Calculated properties

Compound  Symmetry  Case  Method  S (p = 10²⁰ cm⁻³, T = 300 K, τ⁻¹ ∝ DOS) [uV/K]
HgCdTe2  R3m  temperature: 300, bands: hse06, doping: 20  Boltzmann transport with scattering in proportion to the density of states (r2SCAN's bands fitted to HSE06's, with spin-orbit coupling)  59